DFT results

[r2SCAN+U] tetragonal MnZn4O5 (space group I-4m2): total magnetic moment per atom = 0.00 μ_B/atom
[r²SCAN] orthorhombic Rh5MnHf6 (space group Immm): total magnetic moment per atom = 0.00 μ_B/atom